First-principles data

Formula & Space group & Case & Method & Remark & Result & measured \\
\hline
Yb & Fm$\bar{3}$m & - & DFT (r2SCAN) & - & ΔE$_f$ 0.00 eV/atom & - \\
NiSi$_2$/BAs (001) Schottky junction & - & - & DFT (r2SCAN) & - & interfacial energy per unit area (γ$_{int}$) 1.03 J/m^2 & - \\
Fe1 In1 Ir1 Zr1 & F$\bar{4}$3m & - & DFT (r2SCAN) & - & magnetization M 0.00 Bohr magnetons per atom & - \\
film of AlP (110) [F$\bar{4}$3m] on GaAs (100) [F$\bar{4}$3m], fit 2 & - & - & r2SCAN+rVV10 & - & ideal work of separation 0.908 J/m^2; shortest film–substrate distance 2.30 Å; interfacial dipole 0.797 eV & - \\
Br3 Cs1 Ti1 & C2/m & (010) surface, terminated by half a plane of Br over CsTiBr & r2SCAN+U+rVV10 & - & filled surface-state level above E$_v$ 0.46 eV; mean of the two principal surface stresses (tension positive) -0.1 N/m & - \\
NdRu2B2 & Fddd & - & r2SCAN with the coupling to phonons & - & Sommerfeld coefficient γ (r2SCAN, SOC-corrected where applicable) 6.70 mJ/(mol K²) & - \\
Ga1 Ir2 Zr1 & I4/mmm & using the TiIr$_2$Ga cell parameters & LAK & - & theoretical energy gap 0.00 eV & - \\
Ca1 Mg1 Se2 & Cmcm & - & PET-OMAD-S+D3(BJ) (machine-learned potential) & - & volume 23.8 Å^3/atom & - \\
Fm-3m RbF(100) on P21/c Ca3WO6(001) & - & - & r2SCAN+rVV10 with HSE06 band edges & - & valence band offset of the film with respect to the substrate -2.54 eV; conduction band offset of the film with respect to the substrate 0.583 eV & - \\
Ag1 In5 S4 Se4 & P$\bar{4}$2m & - & DFT (PBEsol) & doubtful: the gap is so narrow that the bands may be inverted & reciprocal of the direction-averaged inverse hole effective mass 0.897 m₀ & - \\
ordered Cd$_{0.5}$Hg$_{0.25}$Zn$_{0.25}$Te & Pm & - & SCAN+rVV10 & doubtful: it includes the strain energy of another functional's geometry & ΔE$_f$ -0.35 eV/atom & - \\
Ti$_3$InC$_2$ MAX phase & - & - & DFT (r2SCAN) & - & modulus of rigidity 122 GPa; modulus of elasticity 293 GPa & - \\
Sc2SeS & R-3m & - & MACE-MPA-0 (machine-learned potential) & - & min. optical phonon freq. at Γ (imag. as negative) 142.5 cm-1 & - \\
As1 Mn1 Pd1 Pt4 & P4/mmm & - & DFT (r2SCAN) & - & width of the hyperbolic region 0.00 eV; mean imaginary dielectric constant ε₂ due to interband transitions at wavelengths of 800 to 2500 nm 28 & - \\
Ge2 Hf3 Si1 W3 & P$\bar{6}$2m & using the Ti$_3$W$_3$Ge$_2$Si cell parameters & MACE-MPA-0 (machine-learned potential) & without LO-TO splitting & ω$_{max}$(Γ) 489 cm-1 & - \\
Al4 W1 & Cm & - & DFT (r2SCAN) & - & C$_{46}$ -17.3 GPa & - \\
O4 V2 Zn1 & I4$_1$/a & - & r2SCAN+U & - & thermal pressure coefficient along the a axis at room temperature 2.8 MPa/K; b-axis thermal pressure coefficient at room temperature 2.8 MPa/K; compressive thermal stress along c per unit temperature rise in a fixed cell at room temperature 3.4 MPa/K & - \\
Cs8 Mo6 O24 Zr1 & C2/m & - & DFT (r2SCAN) & - & theoretical energy gap 4.38 eV & - \\
Al1 Cu1 & Cm & - & DFT (r2SCAN) & - & ΔE$_f$ -0.14 eV/atom & Al1 Cu1 (η2, C2/m): formation enthalpy = -39.9 kJ/mol \\
Ga1 Ir1 Zr4 & P4/mcc & neutral antisite Ir on the Ga sublattice, 24-atom host supercell, chemical potentials taken from the elemental phases & hybrid DFT (HSE06) & doubtful: it includes the strain energy of another functional's geometry & defect formation energy -0.52 eV & - \\
Fe1 Mo1 P2 Sr1 & I$\bar{4}$m2 & up-up-down magnetic order & DFT-LDA & - & magnetization M 0.12 Bohr magnetons per atom & - \\
Ti2Cd & I4/mmm & - & DFT (r2SCAN) & - & modulus of rigidity 39 GPa; modulus of elasticity 102 GPa & - \\
Ru1 Sn1 Te1 & P2$_1$/c & (10$\bar{1}$) surface, terminated by Sn over Te & DFT (r2SCAN) & - & surface energy γ 0.95 J/m^2 & - \\
Be16 K1 O28 Sb5 & Cmm2 & - & DFT (r2SCAN) & - & ΔE$_f$ -2.46 eV/atom & - \\